Q: What does DFT (r2SCAN) give for MgB₂O₄ (Pbcn) (T/K = 600)?
A: The median group speed of heat-carrying modes in the direction of best heat conduction is 5.1 km s⁻¹ and the median lifetime of heat-carrying phonons along the direction of highest thermal conductivity is 0.39 ps.

Q: What does r2SCAN+rVV10 shifted to the HSE06 gap give for Ba₂HfSe₄ (barium hafnium selenide) (I4/mmm)?
A: The long-wavelength index of refraction is 2.67, the optical dielectric constant is 7.10, the 589 nm refractive index is 3.06, the birefringence in the long-wavelength limit is 0.072, the birefringence value (Δn) at λ = 589 nm is 0.090 and the direct-transition absorption onset at α = 1 × 10⁴ cm⁻¹ is 1.47 eV.

Task: estimate the GW (G₀W₀@r2SCAN) result for KMg(NH)(NH₂) (Pnma).
Answer: computed energy gap 4.37 eV

Q: What does r2SCAN+rVV10 shifted to the HSE06 gap give for Li2ThCl8 (C2/m)?
A: The direct-transition absorption onset at α = 1 × 10⁴ cm⁻¹ is 4.32 eV, the computed excess of the optical onset over the energy gap is 0.33 eV, the direct-transition absorption onset at α = 10 × 10⁴ cm⁻¹ is 4.75 eV, the direct absorption coefficient at 589 nm is 0.00 per μm and the ideal solar cell efficiency for a 0.5 μm thick absorber with direct absorption only is 0.0 %.

Q: What does DFT (r2SCAN) give for BaIr2Zn3 (Cmcm)?
A: The bulk modulus K is 96 GPa.

Q: What does r2SCAN0 give for Sc8SnSi7O28 (Cm)?
A: The atomic volume is 11.7 Å^3/atom.

Q: What does r2SCAN+rVV10 give for an Ag(111)/Sn-terminated CaSnO₃(010) stack (remark: this method failed a lab check: a work of adhesion's change between two substrates)?
A: The reversible work per unit area to separate the interface into two free surfaces is 1.23 J/m^2, the W_adh (upper limit 2 × metal surface energy) is 1.23 J/m^2 and the Young contact angle θ_Y is 90 degrees.

Task: estimate the r2SCAN+SOC result for Sc₂Co intermetallic (I4/mcm).
Answer: orbital contribution to the Co magnetic moment with spins oriented along the c axis 0.036 μB

Task: estimate the DFT-PBEsol result for a (101) film of TiBi2 (about 9 Å thick).
Answer: a 5.716 Å, cell parameter along the b axis 5.716 Å, ⟨d_NN⟩ 2.817 Å and thickness d from the bottommost to the topmost atom 7.403 Å

Q: What does r2SCAN+rVV10 give for C₄H₆O₄Zn (P2₁/c)?
A: The hole eff. mass (c direction) is 1.8 m0 and the b-axis hole effective mass is 26 m0.

Task: estimate the PBEsol+DMFT result for LiNbO3-type MgTiO₃ (uniaxial [0001] strain of -1%).
Answer: max. long-lived d moment (PM state) 0.031 μB and largest instantaneous d-shell magnetic moment 1.169 μB

Q: What does r2SCAN+rVV10 give for Rb₂MgTe₂ (rubidium magnesium telluride) (Ibam)?
A: The minimum Mg–Te interatomic distance is 2.81 Å and the minimum Rb–Te interatomic distance is 3.65 Å.